First-principles data

MnFeGa2 (space group P4/mmm, tetragonal) was studied in time-dependent r2SCAN, where its main peak position of the TDDFT energy-loss function equals 17.5 eV.